DFT results

Cu2NiTi3(PO4)6 (P1) / r²SCAN+U / ΔE_f -2.44 eV atom⁻¹